DFT results

Ca₃Cu₂Zn₂As₄ [P3̄m1]
functional: r²SCAN + SOC
remark: The undoped crystal's own electrons and holes change the coefficient by 10 μV/K or more up to 10¹⁸ per cm³ at 300 K, up to 10¹⁹ at 600 K and up to 10²⁰ at 900 K, and the second set's often at heavier doping and lower temperature too. Those values hang on the gap, and on giving electrons and holes the same relaxation time. r2SCAN usually makes a gap too narrow. HSE06 gives these bands a gap of 0.61 eV
Seebeck coefficient at zero doping and 600 K with 1/τ(E) ∝ DOS(E): 69 μV K⁻¹
Seebeck coefficient at zero doping and 900 K with 1/τ(E) ∝ DOS(E): 113 μV K⁻¹

Ca₂LaNbO₆ [Pc], chromium-for-niobium substitution (Cr(Nb))
functional: r²SCAN with HSE06 band edges
zero-phonon line for hole capture in charge state -2: 2.86 eV
relaxation energy for hole capture in charge state -2: 1.02 eV
⟨ħω⟩ (h⁺ capture, initial q = -2): 67 meV
S (Huang–Rhys, lower bound) for h⁺ capture at q = -2: 15.1
crossing-point barrier for nonradiative multiphonon hole capture by the center in charge state -2: 0.83 eV
emission peak energy for radiative hole capture in charge state -2: 1.84 eV

Ba₂IrO₅ [Pnma], absolute temperature 600 K
functional: r²SCAN
κL ∥ a (within one 100 nm grain): 0.76 W/mK
intragranular κ_lat along the b axis (grain size 100 nm): 1.3 W/mK
single-grain lattice thermal conductivity κl (c axis, 100 nm grain): 0.68 W/mK

V₂CrNiIr₂Al₂ [P4̄m2]
functional: r²SCAN
real relative permittivity (n² − k²) at 633 nm: 13
ε2 at 633 nm: 22